Calculated properties

## Y3Ag3SnS8 in R-3m
HSE06 with spin–orbit coupling results
σ_a/τ (undoped, 600 K): 0.00038 ×10¹⁸ per Ω m s
σ_a/τ (undoped, 900 K): 0.021 ×10¹⁸ per Ω m s
relaxation-time-normalized electrical conductivity of the undoped crystal parallel to the c axis at 600 K: 0.00019 ×10¹⁸ per Ω m s
relaxation-time-normalized electrical conductivity of the undoped crystal parallel to the c axis at 900 K: 0.0094 ×10¹⁸ per Ω m s

## InSiTe3 in C2/m
HSE06 with spin–orbit coupling results
ratio of electrical conductivity to relaxation time along the highest-conductivity axis at 600 K without doping: 0.0013 ×10¹⁸ per Ω m s
ratio of electrical conductivity to relaxation time along the highest-conductivity axis at 900 K without doping: 0.045 ×10¹⁸ per Ω m s
second-largest principal value of intrinsic σ/τ at 600 K: 0.00093 ×10¹⁸ per Ω m s
second-largest principal value of intrinsic σ/τ at 900 K: 0.033 ×10¹⁸ per Ω m s
electrical conductivity divided by relaxation time (undoped, third-best conducting axis, 600 K): 0.00053 ×10¹⁸ per Ω m s
electrical conductivity divided by relaxation time (undoped, third-best conducting axis, 900 K): 0.023 ×10¹⁸ per Ω m s

## MgSnAsP in I2_12_12_1
HSE06 with spin–orbit coupling results
σ_a/τ (undoped, 900 K): 0.00011 ×10¹⁸ per Ω m s
intrinsic σ/τ along b at 900 K: 0.00011 ×10¹⁸ per Ω m s
relaxation-time-normalized electrical conductivity of the undoped crystal parallel to the c axis at 900 K: 0.00011 ×10¹⁸ per Ω m s

## AgCdGaTe3 in Cm
r²SCAN with spin–orbit coupling results
remark: The undoped crystal's own electrons and holes change the coefficient by 10 μV/K or more up to 10¹⁹ per cm³ at 600 K and up to 10¹⁹ at 900 K, and the second set's often at heavier doping and lower temperature too. Those values, of which some even have their sign reversed, hang on the gap, and on giving electrons and holes the same relaxation time. r2SCAN usually makes a gap too narrow. HSE06 gives these bands a gap of 0.61 eV
electrical conductivity divided by relaxation time (undoped, third-best conducting axis, 300 K): 0.0064 ×10¹⁸ per Ω m s
electrical conductivity divided by relaxation time (undoped, third-best conducting axis, 600 K): 0.16 ×10¹⁸ per Ω m s
electrical conductivity divided by relaxation time (undoped, third-best conducting axis, 900 K): 0.50 ×10¹⁸ per Ω m s